First-principles data

compound  symmetry  method  unit cell volume [Å³]  number of atoms in the cell
In3AlNAs3  Cm  r2SCAN+D3(BJ)-ATM  368.1  16